DFT results

formula & space group & functional & remark & result \\
\hline
BaAl2As2 & P63/mmc, hexagonal & r2SCAN+rVV10 & - & unit cell volume (Z = 2) 261.4 Å³; volume per atom 26.14 Å³ \\
CoPtNi & P4/nmm, tetragonal & EAM (force field) & - & unit cell volume 72.14 Å³; number of formula units Z 2 \\
Ba2GdCl7 & P21/c, monoclinic & r2SCAN+rVV10 & - & unit cell volume (40 atoms) 1109 Å³ \\
CaAg6 & I4/mmm, tetragonal & r2SCAN & - & unit cell volume 274.7 Å³; number of atoms in the cell 14; volume per atom 19.62 Å³ \\
C5Si3 & Amm2, orthorhombic & PET-OMAD-S (machine-learned potential) & - & unit cell volume 154.5 Å³; number of formula units Z 2 \\
spinel mercury chromium sulfide & - & r2SCAN & - & unit cell volume (56 atoms) 1091 Å³ \\
BaNi2P2 & I4/mmm, tetragonal & optPBE-vdW & - & unit cell volume 187.8 Å³; number of atoms in the cell 10; volume per atom 18.78 Å³ \\
Ta7Ru & I4/mmm & PET-OMat-S (machine-learned potential) & - & unit cell volume (Z = 2) 281.6 Å³ \\
anti-CdCl2-type Cs2O & R-3m & RPBE & doubtful: it relaxed to a cell whose proportions differ from the given one's by over 8% & unit cell volume (hexagonal axes, 9 atoms) 422.3 Å³ \\
BaSr2O3 & Immm, orthorhombic & r2SCAN & - & unit cell volume 222.5 Å³; number of formula units Z 2; volume per atom 18.54 Å³ \\
ZrHf2C3 & Immm, orthorhombic & PET-OMAD-S (machine-learned potential) & - & unit cell volume 148.9 Å³; number of formula units Z 2 \\
RbCl (rubidium chloride) & P63/mmc, hexagonal & LDA & - & unit cell volume 128.7 Å³; number of atoms in the cell 4; volume per atom 32.16 Å³ \\
CsWCl6 (cesium hexachlorotungstate(V)) & C2/c, monoclinic & r2SCAN & - & unit cell volume 948.8 Å³; number of formula units Z 4 \\
InAlSe3 & Cc, monoclinic & HSE06 & - & unit cell volume (Z = 4) 559.0 Å³; volume per atom 27.95 Å³ \\
CsGaS2 & Fddd & PBE & - & unit cell volume 2122 Å³; number of formula units Z 16 \\
Rb2Fe2As2O7 & Imm2, orthorhombic & PBE+U & - & unit cell volume 529.1 Å³; number of formula units Z 2 \\
W10O29 & P2/m & r2SCAN+U & - & unit cell volume 1080 Å³; number of atoms in the cell 78; volume per atom 13.85 Å³ \\
Nb2Mo4RhPt & Pmmm, orthorhombic & PBEsol & - & unit cell volume 125.0 Å³; number of atoms in the cell 8 \\
CsO & Cmce & LDA & - & unit cell volume (16 atoms) 383.1 Å³; volume per atom 23.95 Å³ \\
Sn2S3Se & C2/m & r2SCAN+D3(BJ) & - & unit cell volume (24 atoms) 580.5 Å³; volume per atom 24.19 Å³ \\
Ge2ZnO3 & P4mm, tetragonal & LDA & - & unit cell volume (12 atoms) 161.7 Å³ \\
TiHfB2 & Amm2, orthorhombic & r2SCAN+rVV10 & - & unit cell volume 93.76 Å³; number of formula units Z 2 \\
Ca12RhV7O32 & P1, triclinic & r2SCAN & - & unit cell volume (52 atoms) 662.5 Å³ \\
Al3BNAs3 & P1, triclinic & PBEsol & doubtful: it relaxed to a cell whose proportions differ from the given one's by over 8% & unit cell volume (8 atoms) 137.4 Å³ \\